Q: What does HSE06 hybrid DFT give for ZnCd₃Hg₂S₆ (P1, #1)?
A: The unit cell volume (12 atoms) is 295.5 Å³ and the volume per atom is 24.62 Å³.